Calculated properties

La<sub>2</sub>YO<sub>3</sub> in P-3m1 was studied in r²SCAN, where its r2SCAN resistivity of a square wire of width 8 nm at 300 K, including any spin-orbit correction equals 62.6 μΩ cm, its r2SCAN Drude scattering time τ of electrons at 300 K, including any SOC correction equals 4.5 fs, its phonon contribution to the resistivity at 77 K from Ziman's formula with the r2SCAN functional and any spin-orbit coupling (SOC) correction equals 7.51 μΩ cm, its Drude plasma energy at the r2SCAN level, with any correction for the spin-orbit interaction equals 4.69 eV, its phonon-limited temperature coefficient of resistivity α (300 K) equals 0.374 % per K and its r2SCAN electrical resistivity anisotropy ratio (max/min, including any SOC correction) equals 1.03. Within r²SCAN, Zr<sub>3</sub>TiTe<sub>4</sub> in Pmn2<sub>1</sub> is found to have a shortest Ti–Te bond length of 2.80 angstrom and a shortest Zr–Te bond length of 2.87 angstrom. Within r²SCAN, antiperovskite Ce<sub>3</sub>AlN (remark: the magnetic order is undecided) is found to have a largest atomic magnetic moment of 0.79 Bohr magnetons, a magnetization of 0.00 T, an absolute DOS spin polarization at E<sub>F</sub> of 0.00 % and an energy by which FM order is favored over the best competing order of 0.0 meV per magnetic atom. BaZnSi<sub>3</sub>O<sub>8</sub> in P-1 was studied in r²SCAN, where its electronic contribution to the dielectric constant equals 2.61, its ionic dielectric constant ε<sub>ion</sub> equals 4.16, its real part of the refractive index equals 1.62, its birefringence equals 0.028, its sub-bandgap reflectance equals 0.055 and its clamped-ion polarisability equals 15.8 Å³ per formula unit.